{"compound": "hexagonal PtSn(10-11) grown on cubic ZrN(100)", "method": "r²SCAN+rVV10", "work of separation [J/m²]": 2.39, "shortest distance across [Å]": 2.13, "contact potential [eV]": 2.77}
{"compound": "Sr3NiZn2Sb4", "space_group": "P21/m", "system": "no spin", "method": "DFT-r2SCAN", "calculated band gap [eV]": 0.00}
{"compound": "RhZn13", "space_group": "C2/m", "method": "DFT-r2SCAN", "field gradient Vzz (Rh) [×10²¹ V/m²]": -1.04, "field gradient's asymmetry (Rh)": 0.44}
{"compound": "MnCo6In5", "space_group": "Cmmm", "method": "DFT-r2SCAN", "field gradient Vzz (Mn) [×10²¹ V/m²]": 0.14, "field gradient's asymmetry (Mn)": 0.64, "quadrupole coupling size (Mn) [MHz]": 1.14, "highest NQR line (Mn) [MHz]": 0.320}